DFT-r2SCAN run on LiNbO2 in R3m finished: hole Fröhlich coupling constant = 0.855, polaron binding energy Ep (holes) = 53 meV, effective mass of the hole polaron = 0.81 m₀, mean polar LO phonon energy = 59 meV
r²SCAN+rVV10 and r²SCAN run on Sn₃Bi₂Te₆ in No. 166 finished: hole Fröhlich coupling constant = 0.320, polaron binding energy Ep (holes) = 4.5 meV, effective mass of the hole polaron = 0.19 m₀, mean polar LO phonon energy = 14 meV
r²SCAN+rVV10 and r²SCAN run on ordered Sr₀.₇₅Ca₀.₂₅Se in No. 65 finished: hole Fröhlich coupling constant = 2.06, polaron binding energy Ep (holes) = 57 meV, effective mass of the hole polaron = 1.1 m₀, mean polar LO phonon energy = 27 meV
r²SCAN+rVV10 and r²SCAN run on Nb₂Cs₅S₄Cl₉ in No. 71 finished: hole Fröhlich coupling constant = 10.2, mean polar LO phonon energy = 17 meV
r²SCAN+rVV10 and r²SCAN run on Sn₂BeMgAs₄ in No. 82 finished: hole Fröhlich coupling constant = 0.193, polaron binding energy Ep (holes) = 6.1 meV, effective mass of the hole polaron = 0.34 m₀, mean polar LO phonon energy = 32 meV
DFT-r2SCAN run on Bi2ScAlO6 in P21/c finished: hole Fröhlich coupling constant = 2.86, polaron binding energy Ep (holes) = 170 meV, effective mass of the hole polaron = 2.4 m₀, mean polar LO phonon energy = 57 meV
r²SCAN+rVV10 and r²SCAN run on Ba₃S₄I₂ in No. 15 finished: hole Fröhlich coupling constant = 4.96, polaron binding energy Ep (holes) = 101 meV, mean polar LO phonon energy = 19 meV
r²SCAN+rVV10 and r²SCAN run on CaGeTe₂ in No. 6 finished: hole Fröhlich coupling constant = 1.03, polaron binding energy Ep (holes) = 20 meV, mean polar LO phonon energy = 19 meV
r²SCAN+rVV10 and r²SCAN run on VAg₃Se₂S₂ in No. 35 finished: hole Fröhlich coupling constant = 0.279, polaron binding energy Ep (holes) = 7.4 meV, effective mass of the hole polaron = 0.71 m₀, mean polar LO phonon energy = 26 meV
DFT-r2SCAN run on ordered PbZr₀.₅Ti₀.₅O₃ in No. 8 finished: hole Fröhlich coupling constant = 2.08, polaron binding energy Ep (holes) = 123 meV, effective mass of the hole polaron = 0.97 m₀, mean polar LO phonon energy = 57 meV
DFT-r2SCAN run on SrAu₂S₄O₁₆ in No. 15 finished: hole Fröhlich coupling constant = 6.56, mean polar LO phonon energy = 49 meV
DFT-r2SCAN run on Co₅Nb₄As₅ in No. 82 finished: hole Fröhlich coupling constant = 0.573, polaron binding energy Ep (holes) = 24 meV, mean polar LO phonon energy = 42 meV